According to r²SCAN, La₆UO₁₂ in R3̄, rhombohedral (300 K) has a κL along a of 4.2 W/m-K, a κ_lat (b axis) of 4.2 W/m-K and a c-axis phonon thermal conductivity kph of 5.0 W/m-K.
At the GW (G0W0 from r²SCAN) level, ZnNiF₄ in Cmmm, orthorhombic shows a calculated minimum direct band gap of 6.97 eV, a calculated band gap with SOC of 6.91 eV, a renormalisation factor Z at the valence-band maximum of 0.73 and a QP weight at the CBM of 0.82.
According to r²SCAN, SrTiIrO₆ in P312, trigonal (600 K) has a median mean free path of heat-carrying phonons of 7.9 nm, a thermal-conductivity-weighted median phonon group velocity of 2.4 km/s and a median lifetime of heat-carrying phonons of 3.2 ps.
According to r²SCAN, ordered Sr₀.₅Ca₀.₅TiO₃ in Pmc2₁, orthorhombic has a Ti–O nearest-neighbor distance of 1.88 Å, a Ca–O nearest-neighbor distance of 2.42 Å and a Sr–O nearest-neighbor distance of 2.48 Å.